Calculated properties

Compound  Symmetry  System  Functional  Remark  Result
Sc2TeO6  P42/mnm  H_i defect  DD-RSH-CAM  -  transition level above valence band (+1/-1) 4.21 eV; transition level below conduction band (+1/-1) 1.75 eV
antifluorite Mg2Ge  -  Ge_i defect  r2SCAN with HSE06 band edges  further charges may be stable  transition level above valence band (+2/+1) 0.47 eV; transition level below conduction band (+2/+1) 0.04 eV; transition level above valence band (+1/0) 0.50 eV; transition level below conduction band (+1/0) 0.01 eV
Ag2GeS3  Cmc21  Cl_S defect, 8b position, fractional coordinates 0.16, 0.2, 0.39  HSE06  -  transition level above valence band (+1/-1) 1.32 eV; transition level below conduction band (+1/-1) 0.32 eV
CuZn2AlTe4  I-42m  Mg_Al defect  r2SCAN+rVV10 with HSE06 band edges  -  transition level above valence band (0/-1) 0.05 eV; transition level below conduction band (0/-1) 2.20 eV
Se2S  C2  H_i defect  r2SCAN+rVV10 with HSE06 band edges  -  transition level above valence band (+1/0) 0.60 eV; transition level below conduction band (+1/0) 1.44 eV; transition level above valence band (0/-1) 1.08 eV; transition level below conduction band (0/-1) 0.96 eV
AlTaO4  Pbcn  Ti on Ta's site  HSE06  further charges may be stable  transition level above valence band (+1/0) 0.04 eV; transition level below conduction band (+1/0) 4.92 eV; transition level above valence band (0/-1) 0.87 eV; transition level below conduction band (0/-1) 4.09 eV; transition level above valence band (-1/-2) 4.29 eV; transition level below conduction band (-1/-2) 0.67 eV
HfZrO4  Pc  Al on Hf's site next to W on Hf's site, an ordered alloy  HSE06  -  transition level above valence band (+2/+1) 0.76 eV; transition level below conduction band (+2/+1) 4.82 eV; transition level above valence band (+1/0) 3.35 eV; transition level below conduction band (+1/0) 2.24 eV; transition level above valence band (0/-1) 3.85 eV; transition level below conduction band (0/-1) 1.74 eV
ordered Ga0.875Al0.125Sb  F-43m  O_Sb defect, crystallographic site 16e, x/a = 0.37, y/b = 0.37, z/c = 0.37  r2SCAN+rVV10 with HSE06 band edges  further charges may be stable  transition level above valence band (+1/-1) 0.23 eV; transition level below conduction band (+1/-1) 0.69 eV
MgCdSi2P4  I-4  Li_Cd defect  r2SCAN with HSE06 band edges  further charges may be stable  transition level above valence band (0/-1) 0.30 eV; transition level below conduction band (0/-1) 1.82 eV
mullite-type Bi2Al4O9  -  Sn_Bi defect  r2SCAN with HSE06 band edges  -  transition level above valence band (+1/0) 1.43 eV; transition level below conduction band (+1/0) 2.66 eV; transition level above valence band (0/-1) 2.16 eV; transition level below conduction band (0/-1) 1.94 eV
yavapaiite-type BaGe(PO4)2  -  Cl_O defect, Wyckoff site 4i, x = 0.32, y = 0, z = 0.88  r2SCAN with HSE06 band edges  -  transition level above valence band (+1/-1) 4.28 eV; transition level below conduction band (+1/-1) 2.26 eV
ordered Hf0.25Zr0.75O2  P1  H_i defect  r2SCAN with HSE06 band edges  -  transition level above valence band (+1/-1) 3.88 eV; transition level below conduction band (+1/-1) 1.66 eV